First-principles data

r²SCAN gives monoclinic SbO2F (Cc) a lattice thermal conductivity along a at 300 K by the Boltzmann equation in r2SCAN of 13.91 W/(m K), a lattice thermal conductivity along b at 300 K by the Boltzmann equation in r2SCAN of 9.66 W/(m K), a lattice thermal conductivity along c at 300 K by the Boltzmann equation in r2SCAN of 11.53 W/(m K), a free path beyond which half of the heat is carried at 300 K by the Boltzmann equation in r2SCAN of 39.8 nm, a mean lattice thermal conductivity with one isotope of each element at 300 K by the Boltzmann equation in r2SCAN of 13.01 W/(m K) and a share of the heat-carrying phonons' scattering that is by four-phonon collisions at 300 K by the Boltzmann equation in r2SCAN of 4.0 %.

r2SCAN+rVV10 predicts that α-Al4SiC4 has a lattice thermal conductivity along a at 300 K by the Boltzmann equation in r2SCAN of 33.41 W/(m K), a lattice thermal conductivity along b at 300 K by the Boltzmann equation in r2SCAN of 33.41 W/(m K), a lattice thermal conductivity along c at 300 K by the Boltzmann equation in r2SCAN of 20.71 W/(m K), a free path beyond which half of the heat is carried at 300 K by the Boltzmann equation in r2SCAN of 48.4 nm, a mean lattice thermal conductivity with one isotope of each element at 300 K by the Boltzmann equation in r2SCAN of 29.43 W/(m K) and a share of the heat-carrying phonons' scattering that is by four-phonon collisions at 300 K by the Boltzmann equation in r2SCAN of 3.6 %.